We ran PBEsol on Zr4RuCu (P4/mmm, tetragonal) and found that its unit-cell volume is 112.0 Å³ and its number of formula units Z is 1. When A15 Ta3Au (Pm-3n, cubic) is calculated with r2SCAN, the unit cell volume is 141.4 Å³ and the number of formula units Z is 2. We ran r2SCAN on YAuS2 (R-3m, rhombohedral) and found that its volume of the conventional unit cell (hexagonal axes, 12 atoms) is 320.5 Å³ and its volume per atom is 26.71 Å³. When WMoS4 (R3m) is calculated with LDA, the cell volume V (hexagonal axes) is 307.2 Å³, the number of atoms in the cell is 18 and the volume per atom is 17.07 Å³. When SnGeO2 (P4/nmm) is calculated with optB88-vdW, the cell volume is 137.5 Å³ and the number of formula units Z is 2. We ran r2SCAN on Na2Mg3Mo4O16 (P1, triclinic) and found that its unit cell volume (75 atoms) is 1072 Å³. We ran LDA on NaCl-type tin selenide and found that its volume of the conventional unit cell (8 atoms) is 205.0 Å³. When ZrPdSn (F-43m, cubic) is calculated with r2SCAN (remark: doubtful: the cell isn't fully relaxed), the volume of the unit cell (Z = 4) is 257.0 Å³ and the volume per atom is 21.42 Å³. We ran optB88-vdW on TaSi2C3 (I-4m2, tetragonal) and found that its cell volume (Z = 2) is 141.5 Å³. When Ti2W5 (Fmmm, orthorhombic) is calculated with PET-OMat-S (machine-learned potential), the unit cell volume (28 atoms) is 453.6 Å³. We ran r2SCAN on copper aluminum disulfide (P6_3/mmc, hexagonal) and found that its volume of the unit cell (8 atoms) is 148.0 Å³. When La6Mg2CoIr (I4/m) is calculated with r2SCAN, the unit cell volume (20 atoms) is 668.8 Å³ and the volume per atom is 33.44 Å³. When chromium tantalate (I4_1md, tetragonal) is calculated with PBE+U, the cell volume (24 atoms) is 268.8 Å³. When platinum(III) oxide (Ama2, orthorhombic) is calculated with r2SCAN, the volume of the conventional unit cell (80 atoms) is 1035 Å³ and the volume per atom is 12.94 Å³. When Y2CrGaC (P4/mmm) is calculated with r2SCAN, the volume of the conventional unit cell (5 atoms) is 96.35 Å³ and the volume per atom is 19.27 Å³. We ran revTPSS on TaNb2AsO10 (Pm, monoclinic) and found that its unit cell volume (Z = 1) is 229.4 Å³. We ran r2SCAN+rVV10 on Ba2AuO2Cl (R-3m) and found that its unit cell volume (hexagonal axes) is 459.2 Å³ and its number of formula units Z is 3. When Ti6NiAs2 (P-62m, hexagonal) is calculated with r2SCAN, the conventional cell volume is 139.9 Å³ and the number of atoms in the cell is 9. We ran r2SCAN on Pt4TiPd3Si2Ge2 (I4mm) and found that its volume of the unit cell is 374.7 Å³ and its number of formula units Z is 2. When TaWRu (Amm2, orthorhombic) is calculated with HSE06, the cell volume V is 188.9 Å³, the number of atoms in the cell is 12 and the volume per atom is 15.74 Å³. When CuInCr4Te8 (F-43m, cubic) is calculated with r2SCAN, the unit cell volume (Z = 4) is 1521 Å³ and the volume per atom is 27.16 Å³. We ran CHGNet 0.3.0 (machine-learned potential) on ScFeGe (P-62m, hexagonal) and found that its unit cell volume is 143.4 Å³, its number of atoms in the cell is 9 and its volume per atom is 15.94 Å³. We ran AM05 on Cs4Cu2AuAg (Pmm2, orthorhombic) (remark: doubtful: it relaxed to a cell whose proportions differ from the given one's by over 8%) and found that its unit-cell volume (8 atoms) is 307.8 Å³ and its volume per atom is 38.48 Å³. When Hg2SeTe (R3m, rhombohedral) is calculated with PBEsol, the volume of the conventional unit cell (hexagonal axes, 12 atoms) is 381.3 Å³.